Task: estimate the OFR2 result for D019 Ni₃Sn.
Answer: density ρ 9.83 g/cm3 and N(E_F) 0.53 per eV per atom

Task: estimate the a learned potential result for silicon tantalum aluminum oxynitride glass (Ta/(Si+Ta+Al) = 0.34, Al/(Si+Ta+Al) = 0.06, N/(N+O) = 0.1).
Answer: density ρ 3.977 g/cm3, atom density 64.843 atoms/nm³ and average coordination number of the cations 4.357

Task: estimate the r2SCAN+rVV10 result for tetragonal cadmium(II) iodide (CdI₂) [P4₂/nmc, #137].
Answer: density ρ 4.99 g/cm3 and atomization energy per atom 2.09 eV atom⁻¹
In experiments on CdI2 (CdI2 type, P-3m1), the cohesive energy is 126 kcal/mol. In experiments on CdI2 (hexagonal), the density is 5.64 g/cm³ (298 K).

Task: estimate the DFT-r2SCAN result for tetragonal WRe intermetallic [P4₂/mmc, #131].
Answer: density ρ 19.89 g/cm3, formation energy ΔE_cp relative to the most competing phases 76 meV per atom, atomization energy per atom 7.69 eV atom⁻¹ and N(E_F) 0.84 per eV per atom

Task: estimate the DFT-r2SCAN result for tetragonal HoPd₅Al₂ intermetallic [I4/mmm, #139].
Answer: density ρ 10.02 g/cm3, formation energy ΔE_cp relative to the most competing phases -47 meV per atom and N(E_F) 0.23 per eV per atom

Q: What does r2SCAN+rVV10 give for Ta₀.₅Bi₀.₃Ti₀.₁₂Nb₀.₀₈O₂.₁₄ glass (remark: a learned potential made the glass)?
A: The density ρ is 7.37 g/cm3.

Task: estimate the DFT-r2SCAN result for trigonal barium molybdenum tungsten oxide (BaMoWO₆) [P3̄1m, #162].
Answer: density ρ 6.117 g/cm3, mean distance to the closest neighbouring atom 2.044 Å, lattice parameter along the a axis 5.384 Å and lattice parameter c 11.10 Å

Q: What does DFT-r2SCAN give for Ba2Hg(BO3)2 [C2/c]?
A: The density ρ is 4.72 g/cm3, the formation energy ΔE_cp relative to the most competing phases is 44 meV per atom and the atomization energy per atom is 5.55 eV atom⁻¹.